Simulation summary

Within DFT-r2SCAN, DyCuSn (P6$_3$mc, hexagonal) (remark: 4f moments left out) is found to have a total magnetic moment per formula unit of 0.00 μB.
Within DFT-HSE06, wurtzite GaAs (P6$_3$mc, hexagonal) is found to have a total magnetic moment per formula unit of 0.00 μB.